According to r²SCAN+rVV10, TlBi15O8F32 (P1) has a unit-cell volume (Z = 1) of 767.8 Å³.
According to DFT (PBEsol), AgSn (I4/m) has a cell volume (16 atoms) of 349.6 Å³.